We ran r2SCAN on Ni0.59Zr0.34Cu0.07 metallic glass (remark: a learned potential made the glass; this method failed its lab check) and found that its thermal conductivity κ at 600 K is 9.53 W/mK.

When Ti0.7Ca0.24W0.06 metallic glass is calculated with r2SCAN (remark: a learned potential made the glass; the alloy has partly unmixed; this method failed its lab check), the thermal conductivity κ at 600 K is 7.56 W/mK.

When Cr-Al-C metallic glass (25 at.% Al and 25 at.% C, balance Cr) is calculated with r2SCAN (remark: a learned potential made the glass; this method failed its lab check), the thermal conductivity κ at 600 K is 7.95 W/mK.

We ran r2SCAN on Zr0.51Ca0.28Ti0.16P0.05 metallic glass (remark: a learned potential made the glass; the alloy has partly unmixed; this method failed its lab check) and found that its thermal conductivity κ at 100 K is 1.57 W/mK, its thermal conductivity κ at 150 K is 2.22 W/mK, its thermal conductivity κ at 200 K is 2.84 W/mK, its thermal conductivity κ at 250 K is 3.46 W/mK, its thermal conductivity κ at 400 K is 5.30 W/mK and its thermal conductivity κ at 500 K is 6.53 W/mK.

When a-N0.4Si0.36W0.24 is calculated with r2SCAN (remark: a learned potential made the glass; the alloy has partly unmixed; this method failed its lab check), the thermal conductivity κ at 100 K is 0.466 W/mK, the thermal conductivity κ at 150 K is 0.646 W/mK, the thermal conductivity κ at 200 K is 0.797 W/mK, the thermal conductivity κ at 250 K is 0.934 W/mK, the thermal conductivity κ at 400 K is 1.33 W/mK and the thermal conductivity κ at 500 K is 1.60 W/mK.

We ran r2SCAN on W0.57Cu0.43 metallic glass (remark: a learned potential made the glass; the alloy has partly unmixed; some cells are partly ordered; this method failed its lab check) and found that its thermal conductivity κ at 100 K is 2.10 W/mK, its thermal conductivity κ at 150 K is 2.97 W/mK, its thermal conductivity κ at 200 K is 3.81 W/mK, its thermal conductivity κ at 250 K is 4.64 W/mK, its thermal conductivity κ at 400 K is 7.13 W/mK and its thermal conductivity κ at 500 K is 8.82 W/mK.

When Ta-W-Si metallic glass (40 at.% W and 20 at.% Si, balance Ta) is calculated with r2SCAN (remark: a learned potential made the glass; this method failed its lab check), the thermal conductivity κ at 100 K is 1.75 W/mK, the thermal conductivity κ at 150 K is 2.47 W/mK, the thermal conductivity κ at 200 K is 3.17 W/mK, the thermal conductivity κ at 250 K is 3.85 W/mK, the thermal conductivity κ at 400 K is 5.93 W/mK and the thermal conductivity κ at 500 K is 7.35 W/mK.

We ran r2SCAN on amorphous W50Ir40Au10 (remark: a learned potential made the glass; some cells are partly ordered; this method failed its lab check) and found that its thermal conductivity κ at 600 K is 10.1 W/mK.